At the PBEsol level, As$_{P}$ in orthorhombic KPO$_2$F$_2$ (potassium difluorophosphate) (Pnma) (substituted fraction x = 1/4) shows a substitution energy of 3.94 eV.
According to optB88-vdW, C$_{N}$ (next to 2 Ga and 4 Sc) in orthorhombic ordered Sc$_{0.5}$In$_{0.25}$Ga$_{0.25}$N (Pmmm) (substituted fraction x = 1/16) (remark: doubtful: it includes the strain energy of another functional's geometry) has a substitution energy of 4.13 eV.
At the r2SCAN level, Hg$_{Cd}$ in chalcopyrite cadmium silicon diarsenide (substituted fraction x = 1/10) shows a substitution energy of 0.64 eV.
According to vdW-DF3-opt1, Mg$_{Ca}$ in hexagonal CaSO$_4$ (anhydrous calcium sulfate) (P6$_4$22) (substituted fraction x = 1/6) (remark: doubtful: it includes the strain energy of another functional's geometry) has a substitution energy of 2.29 eV.
According to r2SCAN+rVV10, Bi$_{Sn}$ in berndtite (stannic sulfide) (P$\bar{3}$m1) (substituted fraction x = 1/9) (remark: doubtful: it includes the strain energy of another functional's geometry) has a substitution energy of 1.57 eV.
At the PBEsol level, Ag$_{Pd}$ (site 1 of 2) in D022 VPd$_3$ (substituted fraction x = 1/24) (remark: doubtful) shows a substitution energy of 0.58 eV.
According to MS0, O$_{N}$ in orthorhombic Al$_2$NP (Pmc2$_1$) (substituted fraction x = 1/16) (remark: doubtful: it includes the strain energy of another functional's geometry) has a substitution energy of -1.03 eV.
According to LDA, Au$_{Ag}$ in tetragonal Zr$_2$AgSe$_4$ (I4$_1$/amd) (substituted fraction x = 1/4) (remark: doubtful: it includes the strain energy of another functional's geometry) has a substitution energy of 0.37 eV.
According to r2SCAN+rVV10, Na$_{Hg}$ in cinnabar-type mercury(II) selenide (P3$_2$21) (substituted fraction x = 1/12) has a substitution energy of -0.75 eV.
At the r2SCAN level, Mg$_{Al}$ (site 1 of 4) in orthorhombic Al$_7$P$_6$As (Imm2) (substituted fraction x = 1/14) shows a substitution energy of 1.36 eV.
According to HSE06, Mg substituting for In in Y5Ag2In (I4/mcm) (1 in 4) has a substitution energy of 1.41 eV.
At the PBEsol level, Pt$_{Cu}$ in orthorhombic Pd$_5$CuIn$_2$ (Pbam) (substituted fraction x = 1/4) shows a substitution energy of 0.15 eV.